Ag3Co2 (R-3m) / EAM (force field) (remark: without LO-TO splitting) / highest Γ-point phonon frequency 230 cm⁻¹
CoFeAs (F-43m) / PET-OMat-S (machine-learned potential) (remark: without LO-TO splitting) / highest Γ-point phonon frequency 278 cm⁻¹
palladous bromide (PdBr2) (C2/c) / r2SCAN+rVV10 (remark: without LO-TO splitting) / highest Γ-point phonon frequency 263 cm⁻¹
NiPd3 (I4/mmm) / PET-OMat-S (machine-learned potential) (remark: without LO-TO splitting) / highest Γ-point phonon frequency 221 cm⁻¹
Pb2Ge7Si3 (P3m1) / PBEsol (remark: without LO-TO splitting) / highest Γ-point phonon frequency 432 cm⁻¹
NaYIn2Br6 (R3), +1.8% shear strain between [0001] and [11-20] / r2SCAN (remark: without LO-TO splitting) / highest Γ-point phonon frequency 190 cm⁻¹
Mg2Hg3S4Se (R3m) / PET-OMAD-S (machine-learned potential) (remark: without LO-TO splitting) / highest Γ-point phonon frequency 352 cm⁻¹
O6SrTeZr (P-31c) / r2SCAN (remark: without LO-TO splitting) / highest Γ-point phonon frequency 689 cm⁻¹
BCuHgTe4Zn (I-4) / LDA (remark: without LO-TO splitting) / highest Γ-point phonon frequency 540 cm⁻¹
BeNa2GeS4 (I-4) / PET-OMat-S (machine-learned potential) (remark: without LO-TO splitting) / highest Γ-point phonon frequency 520 cm⁻¹
Pd3Sr2 (Immm) / r2SCAN (remark: without LO-TO splitting) / highest Γ-point phonon frequency 181 cm⁻¹
C26H18Se2 (P-1), at 1 GPa / rVV10 (remark: without LO-TO splitting) / highest Γ-point phonon frequency 3149 cm⁻¹
TlPbFCl2 (P21/m) / rVV10 (remark: without LO-TO splitting) / highest Γ-point phonon frequency 342 cm⁻¹
BaGe2O5 (Cmce) / r2SCAN (remark: without LO-TO splitting) / highest Γ-point phonon frequency 890 cm⁻¹
MnO6WZn (P42nm) / r2SCAN+U (remark: without LO-TO splitting) / highest Γ-point phonon frequency 874 cm⁻¹
AuLaO2 (R-3m) / r2SCANh (remark: without LO-TO splitting) / highest Γ-point phonon frequency 646 cm⁻¹